{"compound": "orthorhombic La₄YSc", "space_group": "No. 65", "method": "r2SCAN", "average volume of lanthanum atoms by Bader partitioning [Å³]": 36.1, "average volume of yttrium atoms by Bader partitioning [Å³]": 32.4, "average volume of scandium atoms by Bader partitioning [Å³]": 33.8}
{"compound": "orthorhombic MgNiP", "space_group": "No. 62", "method": "r2SCAN", "average volume of magnesium atoms by Bader partitioning [Å³]": 5.4, "average volume of nickel atoms by Bader partitioning [Å³]": 13.6, "average volume of phosphorus atoms by Bader partitioning [Å³]": 21.3}
{"compound": "tetragonal LaAlSi", "space_group": "No. 109", "method": "r2SCAN", "average volume of lanthanum atoms by Bader partitioning [Å³]": 23.5, "average volume of aluminum atoms by Bader partitioning [Å³]": 13.8, "average volume of silicon atoms by Bader partitioning [Å³]": 31.7}
{"compound": "orthorhombic CaMg₅Ag₆", "space_group": "No. 71", "method": "r2SCAN", "average volume of calcium atoms by Bader partitioning [Å³]": 13.2, "average volume of magnesium atoms by Bader partitioning [Å³]": 6.8, "average volume of silver atoms by Bader partitioning [Å³]": 30.6}
{"compound": "monoclinic Mo₂SbSe₂", "space_group": "No. 11", "method": "r2SCAN", "average volume of molybdenum atoms by Bader partitioning [Å³]": 15.1, "average volume of antimony atoms by Bader partitioning [Å³]": 26.1, "average volume of selenium atoms by Bader partitioning [Å³]": 22.7}
{"compound": "orthorhombic BaMo₂O₅(SeO₃)₂", "space_group": "No. 36", "method": "r2SCAN", "average volume of barium atoms by Bader partitioning [Å³]": 25.3, "average volume of molybdenum atoms by Bader partitioning [Å³]": 9.0, "average volume of selenium atoms by Bader partitioning [Å³]": 16.3, "average volume of oxygen atoms by Bader partitioning [Å³]": 15.6}
{"compound": "Sn6SiO8", "space_group": "P63mc", "method": "r2SCAN", "average volume of tin atoms by Bader partitioning [Å³]": 24.3, "average volume of silicon atoms by Bader partitioning [Å³]": 2.9, "average volume of oxygen atoms by Bader partitioning [Å³]": 15.1}
{"compound": "orthorhombic RbNa₂GaO₃", "space_group": "No. 63", "method": "r2SCAN", "average volume of rubidium atoms by Bader partitioning [Å³]": 24.3, "average volume of sodium atoms by Bader partitioning [Å³]": 8.7, "average volume of gallium atoms by Bader partitioning [Å³]": 8.9, "average volume of oxygen atoms by Bader partitioning [Å³]": 18.0}